When CaRu₂As₂ (I4/mmm) is calculated with r2SCAN, the ħω_p (r²SCAN) is 3.82 eV, the electrical resistivity of a square nanowire 8 nm wide at room temperature (r2SCAN) is 31.6 μΩ·cm, the ρ_ph(77 K) from Ziman's formula with r2SCAN is 3.82 μΩ·cm, the temperature coefficient of the phonon-limited resistivity at room temperature in r2SCAN is 0.36 % per K, the Drude scattering time τ at room temperature is 15.0 fs and the resistivity anisotropy ρ_max/ρ_min (r2SCAN) is 1.76. When CsCl-type LaTl (Pm-3m) is calculated with r2SCAN, the ħω_p (r²SCAN) is 3.54 eV, the electrical resistivity of a square nanowire 8 nm wide at room temperature (r2SCAN) is 88.9 μΩ·cm, the ρ_ph(77 K) from Ziman's formula with r2SCAN is 13.03 μΩ·cm, the temperature coefficient of the phonon-limited resistivity at room temperature in r2SCAN is 0.34 % per K, the Drude relaxation time at room temperature (r2SCAN) is 7.0 fs and the resistivity anisotropy ρ_max/ρ_min (r2SCAN) is 1. We ran r2SCAN on HoMgSn (I4/mmm) and found that its ħω_p (r²SCAN) is 3.22 eV, its electrical resistivity of a square nanowire 8 nm wide at room temperature (r2SCAN) is 42.0 μΩ·cm, its ρ_ph(77 K) from Ziman's formula with r2SCAN is 4.30 μΩ·cm, its relative temperature coefficient of the electron-phonon resistivity, d(ln ρ)/dT, at room temperature is 0.354 % per K, its Drude relaxation time at room temperature (r2SCAN) is 19.3 fs and its resistivity anisotropy ρ_max/ρ_min (r2SCAN) is 2.42. We ran r2SCAN on NiAs-type IrSb and found that its ħω_p (r²SCAN) is 6.73 eV, its electrical resistivity of a square nanowire 8 nm wide at room temperature (r2SCAN) is 32.0 μΩ·cm, its ρ_ph(77 K) from Ziman's formula with r2SCAN is 4.98 μΩ·cm, its temperature coefficient of the phonon-limited resistivity at room temperature in r2SCAN is 0.342 % per K, its Drude relaxation time at room temperature (r2SCAN) is 4.7 fs and its electrical resistivity anisotropy ratio (max/min) is 1.43. When Li2PtP (R3m) is calculated with r2SCAN, the ħω_p (r²SCAN) is 5.91 eV, the electrical resistivity of a square nanowire 8 nm wide at room temperature (r2SCAN) is 20.5 μΩ·cm, the ρ_ph(77 K) from Ziman's formula with r2SCAN is 3.36 μΩ·cm, the temperature coefficient of the phonon-limited resistivity at room temperature in r2SCAN is 0.368 % per K, the Drude relaxation time at room temperature (r2SCAN) is 7.1 fs and the electrical resistivity anisotropy ratio (max/min) is 26.26. When Ti₂H (Pn-3m) is calculated with r2SCAN, the ħω_p (r²SCAN) is 3.90 eV, the electrical resistivity of a square nanowire 8 nm wide at room temperature (r2SCAN) is 48.5 μΩ·cm, the ρ_ph(77 K) from Ziman's formula with r2SCAN is 5.44 μΩ·cm, the temperature coefficient of the phonon-limited resistivity at room temperature in r2SCAN is 0.37 % per K, the Drude relaxation time at room temperature (r2SCAN) is 8.0 fs and the resistivity anisotropy ρ_max/ρ_min (r2SCAN) is 1.